Computed values

PBEsol gives NaICl2 [R-3m] a unit cell volume (hexagonal axes, Z = 3) of 354.5 Å³.